DFT results

We ran HSE06 on Ca2O2Cl3 (space group C2/m) and found that its unit cell volume (14 atoms) is 324.4 Å³. When carobbiite (KF) is calculated with SevenNet-0 (machine-learned potential), the unit cell volume is 159.4 Å³ and the number of atoms in the cell is 8. When Co2Fe15Nd2 (space group R-3m) is calculated with r2SCAN, the unit cell volume (hexagonal axes) is 801.4 Å³, the number of atoms in the cell is 57 and the volume per atom is 14.06 Å³. We ran PBEsol on Ni2Ta (space group P6/mmm) and found that its unit cell volume is 38.11 Å³ and its number of atoms in the cell is 3. When ordered PbTe0.25S0.75 (space group Pm-3m) is calculated with r2SCAN, the unit cell volume is 230.3 Å³, the number of atoms in the cell is 8 and the volume per atom is 28.79 Å³. When YNi2Ge2 (space group I4/mmm) is calculated with r2SCAN, the unit cell volume (10 atoms) is 159.0 Å³. When Ni5PtCo6 (space group Immm) is calculated with MACE-MPA-0 (machine-learned potential), the unit cell volume is 274.4 Å³, the number of formula units Z is 2 and the volume per atom is 11.43 Å³. We ran MACE-MPA-0 (machine-learned potential) on NiRu2Mo3 (space group P-6m2) and found that its unit cell volume is 86.46 Å³ and its number of formula units Z is 1. We ran r2SCAN on Sn2Sc6ON (space group Fm-3m) and found that its unit cell volume (Z = 4) is 699.6 Å³. When ordered InP0.5Sb0.5 (space group C2/m) is calculated with r2SCAN, the unit cell volume (8 atoms) is 194.8 Å³. When beta-Ag2Se is calculated with r2SCAN, the unit cell volume is 241.3 Å³ and the number of formula units Z is 4. When Ag2CuNa3As2 (space group C2/m) is calculated with r2SCAN, the unit cell volume (Z = 2) is 347.2 Å³.